Simulation summary

Task: estimate the PET-OMAD corrected by PBEsol, by classical dynamics result for Sr2PbO4 (strontium orthoplumbate) [Pbam, orthorhombic] (element: O, temperature: 1200, vacancies: 2) (remark: perhaps an upper limit).
Answer: log₁₀ of the oxygen self-diffusion coefficient (or its upper limit) from molecular dynamics with a DFT-corrected interatomic potential at 1200 K with 2% of O sites vacant -6.96 cm²/s